crystal & symmetry & system & lab value & theory & result \\
\hline
Mg$_2$Al$_2$S$_5$ & P-3m1 & temperature: 300, grain: 20 & - & Boltzmann equation in PET-MAD, on a structure that the potential relaxed and DFT didn't & average lattice thermal conductivity at 300 K for a grain size of 20 nm (BTE, machine-learning potential) 4.281 W/mK \\
orthorhombic zinc silicon nitride & - & [100]–[010] shear strain: +5.4% & ZnSiN2 (Pna21): refractive index = 2.179 (film, at 676.4 nm, in the basal plane, TE min guided mode, assumed to be n_x) & mBJ & strong-absorption onset (α = 10 μm⁻¹) 5.881 eV; reflectivity at 589 nm 12.08 %; index of refraction at 589 nm 2.066; imaginary refractive index (589 nm) 0.000; index of refraction at 193 nm 2.757; imaginary refractive index (193 nm) 0.335 \\
Zr2Pt2GaP & I-42d & - & - & r2SCAN & minimum optical phonon frequency ω$_{min}$ at the Γ point (imaginary modes negative) 82.05 1/cm; κ$_l$,avg (300 K) 6.972 W/mK; κ$_{ph}$(300 K) perpendicular to the c axis 7.184 W/mK; c-axis κ$_{lat}$ at 300 K 6.548 W/mK; Tr(κ$_L$)/3 at 300 K with zero isotopic mass variance 7.074 W/mK \\
Eu$_2$H$_3$Cl & P-3m1 & - & - & WC & magnetic moment 2.3 μ_B/atom \\